Calculated properties

zircon-type holmium orthovanadate; MS2; formation enthalpy -3.10 eV atom⁻¹
GeSiSe3 [C2/m], n-type carriers; r2SCAN with spin–orbit coupling (remark: The undoped crystal's own electrons and holes change the coefficient by 10 μV/K or more up to 10¹⁸ per cm³ at 900 K, and the second set's often at heavier doping and lower temperature too. Those values hang on the gap, and on giving electrons and holes the same relaxation time. r2SCAN usually makes a gap too narrow. HSE06 gives these bands a gap of 1.55 eV); Seebeck coefficient (1e+18 cm⁻³ doping, 600 K) -518 uV/K; Seebeck coefficient (1e+19 cm⁻³ doping, 600 K) -322 uV/K; Seebeck coefficient (1e+20 cm⁻³ doping, 600 K) -144 uV/K; Seebeck coefficient (1e+21 cm⁻³ doping, 600 K) -71 uV/K